Simulation summary

| crystal | symmetry | method | result |
|---|---|---|---|
| beta-germanium disulfide | P21/c | r²SCANh | unit cell volume 1343 Å³; number of formula units Z 16 |
| CoFe2Si | P4/mmm | PET-OMat-S (machine-learned potential) | unit cell volume 44.73 Å³; number of atoms in the cell 4; volume per atom 11.18 Å³ |